Calculations on Pt2Sr6N (P21/c) with r²SCAN yield an elastic stiffness constant C44 of 22.5 GPa, an elastic stiffness constant C55 of 13.8 GPa, an elastic stiffness constant C66 of 18.7 GPa, an elastic stiffness constant C15 of -1.8 GPa, an elastic stiffness constant C25 of 0.4 GPa and an elastic stiffness constant C35 of 0.8 GPa.